{"compound": "BTaO4", "space_group": "I41/amd", "method": "GGA-PBEsol", "unit-cell volume [Å³]": 212.2, "number of atoms in the cell": 24}
{"compound": "Ag1 La1 Pt1", "space_group": "#129", "method": "MACE-MPA-0 (machine-learned potential)", "volume of the conventional unit cell [Å³]": 139.1, "number of formula units Z": 2}
{"compound": "SrIF (strontium fluoroiodide)", "space_group": "#62", "method": "r²SCAN", "conventional cell volume (Z = 4) [Å³]": 338.6}
{"compound": "Au3Cu3Ga2", "space_group": "Pmmm", "method": "r2SCAN+SOC", "volume of the unit cell [Å³]": 116.9, "number of atoms in the cell": 8}
{"compound": "Rh3Ir", "space_group": "P4/mmm", "method": "r²SCAN", "cell volume (4 atoms) [Å³]": 55.36}
{"compound": "HfZrMoO6", "space_group": "Cm", "method": "r²SCAN", "unit cell volume [Å³]": 201.1, "number of atoms in the cell": 18}
{"compound": "Pb3 Zn1", "space_group": "#225", "method": "GGA-PBE", "unit cell volume [Å³]": 459.6, "number of formula units Z": 4}
{"compound": "Ge3 O8 Si1", "space_group": "#12", "method": "rigid-ion Morse (force field)", "volume of the unit cell [Å³]": 219.3, "number of formula units Z": 2}
{"compound": "C2 Dy1 Ta1", "space_group": "#166", "method": "r²SCAN", "cell volume (hexagonal axes) [Å³]": 157.3, "number of formula units Z": 3, "volume per atom [Å³]": 13.11}
{"compound": "TlSbSe2", "space_group": "C2/m", "method": "r2SCAN+rVV10", "volume of the conventional unit cell (Z = 4) [Å³]": 451.8}
{"compound": "K2Pb2O3", "space_group": "I213", "method": "DFT-LDA", "conventional cell volume [Å³]": 553.1, "number of atoms in the cell": 28}
{"compound": "Al2 Cu4 Y1", "space_group": "#139", "method": "r²SCAN", "unit cell volume [Å³]": 206.2, "number of formula units Z": 2, "volume per atom [Å³]": 14.73}
{"compound": "MgZn2O3", "space_group": "I4/mmm", "method": "rigid-ion Morse (force field)", "volume of the conventional unit cell [Å³]": 110.5, "number of formula units Z": 2}
{"compound": "La3 Nb1 O7", "space_group": "#62", "method": "HSE", "unit-cell volume (44 atoms) [Å³]": 665.3, "volume per atom [Å³]": 15.12}
{"compound": "N6 Nb2 Ta1 V3", "space_group": "#157", "method": "PET-MAD-S 1.6 (machine-learned potential)", "unit cell volume [Å³]": 141.4, "number of formula units Z": 1}
{"compound": "In6 Nb1 Sb1 Te4", "space_group": "#12", "method": "HSEsol", "unit cell volume (Z = 2) [Å³]": 658.8}